DFT results

With r²SCAN+D3(BJ), we obtain for C2N4O4S3 (C2/c) a smallest first-neighbour distance of sulfur of 1.559 angstrom and a largest S–ligand distance in the first coordination shell of 1.718 angstrom.